{"formula": "silver vanadium trioxide (AgVO3)", "sg": "R-3c", "xc": "PBEsol+DMFT", "Sommerfeld parameter γ [mJ/(mol K²)]": 1.625}
{"formula": "W2Mo2CrN5", "sg": "P3m1", "case": "uniaxial strain ∥ [0001]: -0.75%", "xc": "PBEsol+DMFT", "Sommerfeld parameter γ [mJ/(mol K²)]": 33.03}
{"formula": "A15 V3Pb", "sg": "Pm-3n", "xc": "PBEsol+DMFT", "Sommerfeld parameter γ [mJ/(mol K²)]": 19.080}
{"formula": "Mg2NiAg", "sg": "P4/mmm", "case": "(110) surface, 6.5 Å film", "xc": "PBEsol+DMFT", "Sommerfeld parameter γ [mJ/(mol K²)]": 3.692}
{"formula": "Nb3Mo2", "sg": "I4/mmm", "xc": "PBEsol+DMFT", "Sommerfeld parameter γ [mJ/(mol K²)]": 8.230, "measured": "Nb0.6Mo0.4 (alloy, bcc, Im-3m): Sommerfeld coefficient 2.87 mJ/(mol K²)"}
{"formula": "LaFeSi2", "sg": "Cmcm", "xc": "PBEsol+DMFT", "Sommerfeld parameter γ [mJ/(mol K²)]": 6.904}
{"formula": "Ti3VAl2N2", "sg": "P3m1", "xc": "PBEsol+DMFT", "Sommerfeld parameter γ [mJ/(mol K²)]": 13.968}
{"formula": "NiPtCu2", "sg": "C2/m", "xc": "PBEsol+DMFT", "Sommerfeld parameter γ [mJ/(mol K²)]": 12.128}
{"formula": "TiWGe4", "sg": "F222", "xc": "PBEsol+DMFT", "Sommerfeld parameter γ [mJ/(mol K²)]": 5.976}
{"formula": "VB3", "sg": "R-3m", "xc": "PBEsol+DMFT", "Sommerfeld parameter γ [mJ/(mol K²)]": 3.736}
{"formula": "Ti3Cu", "sg": "Pm-3n", "xc": "PBEsol+DMFT", "Sommerfeld parameter γ [mJ/(mol K²)]": 17.240}
{"formula": "niobium(II) oxide (NbO)", "sg": "P-6m2", "xc": "PBEsol+DMFT", "Sommerfeld parameter γ [mJ/(mol K²)]": 2.604, "measured": "NbO (ordered defect NaCl, Pm-3m): Sommerfeld coefficient 2.48 mJ/(mol K²)"}
{"formula": "Ir2CoAl4", "sg": "R-3m", "xc": "PBEsol+DMFT", "Sommerfeld parameter γ [mJ/(mol K²)]": 11.564}
{"formula": "V4CN3", "sg": "Pmm2", "case": "at the lattice parameters of Ta4CN3", "xc": "PBEsol+DMFT", "Sommerfeld parameter γ [mJ/(mol K²)]": 24.064}
{"formula": "ZrNbSi", "sg": "P-62m", "xc": "PBEsol+DMFT", "Sommerfeld parameter γ [mJ/(mol K²)]": 9.714}
{"formula": "MgNiSi", "sg": "P4/nmm", "case": "(1 0 0) facet, film 7.7 angstroms in thickness", "xc": "PBEsol+DMFT", "Sommerfeld parameter γ [mJ/(mol K²)]": 3.456}